Compound & Symmetry & Case & Method & Lower wavelength bound of a waveguide's anomalous-dispersion regime [nm] \\
\hline
ThHfSnO$_{6}$ & Pna2$_{1}$, #33 & gap: HSE06 & MPB, on r2SCAN with the gap of HSE06 & 554 \\